GaAgMg2Te4 [I-42m], +1.5% uniaxial strain along [001] by DFT (r2SCAN) (remark: without LO-TO splitting) -> top optical phonon 261 cm-1
ζ-niobium(V) oxide, Y_Nb center, 1 in 8 by DFT (LDA) -> net spin moment of the cell 1.997 μB, largest spin moment on one atom 0.532 μB